Computed values

We ran DFT (LDA) on beta-Ti3Au (Pm-3n) and found that its unit cell volume is 124.5 Å³ and its number of atoms in the cell is 8.

When TbPdGa (Pnma) is calculated with DFT (r2SCAN), the unit cell volume is 235.1 Å³, the number of formula units Z is 4 and the volume per atom is 19.59 Å³.

When NbTa2Si (Pnma) is calculated with DFT (PBE), the unit cell volume (16 atoms) is 274.2 Å³ and the volume per atom is 17.14 Å³.

When NiAs-type MgTe (P63/mmc) is calculated with HSE06+D3, the unit cell volume is 102.0 Å³, the number of formula units Z is 2 and the volume per atom is 25.51 Å³.